Calculated properties

compound & symmetry & method & result \\
\hline
NaLiBa2Pd2H6 & P-3m1 & PBE & cell volume V 188.8 Å³; number of formula units Z 1 \\
tetragonal intermetallic HfZrMoNi & P4mm, no. 99 & PBEsol & cell volume V (Z = 1) 67.24 Å³ \\